Computed values

CaMgF4 (space group C2/c, no. 15) by DFT (r2SCAN) → net moment per formula unit 0.00 μB
LaCrIrO6 (space group P-31c, no. 163) by r2SCAN+U → net moment per formula unit 0.00 μB
K2LiAlAs2 (space group Pmmn, no. 59) by r2SCAN+rVV10 → net moment per formula unit 0.00 μB
Fe2Co2PdPtMnNi (space group R3m, no. 160) by optB86b-vdW (remark: another spin order may be lower) → net moment per formula unit 13.87 μB
FeZn15Sn16Sb16As16 (space group P1, no. 1) by r2SCAN+rVV10 → net moment per formula unit 0.00 μB
Sc4IrAu (space group P4/mmm, no. 123) by PBEsol+SOC (remark: doubtful: a missing or small moment may come from starting with too little spin, or none) → net moment per formula unit 0.00 μB
NbNi3Zn2Sb3 (space group Imm2, no. 44) by DFT (PBE) → net moment per formula unit 0.00 μB
Bi2CuO4 (space group P4/ncc) by r2SCAN+U → net moment per formula unit 0.00 μB
Co8Fe4Si3Ge (space group P4/mmm) by DFT (PBEsol) (remark: doubtful: the cells may differ in a second way, such as a distortion that only some of them made, so their differences needn't come from the stated change; another spin order may be lower) → net moment per formula unit 18.61 μB
BaCu2As2 (space group I4/mmm, no. 139) by r2SCAN+rVV10 → net moment per formula unit 0.00 μB
NiPd2O3 (space group P1, no. 1) by r2SCAN+U → net moment per formula unit 0.70 μB
KPd(SO4)2 (space group C2/m, no. 12) by DFT (r2SCAN) → net moment per formula unit 0.00 μB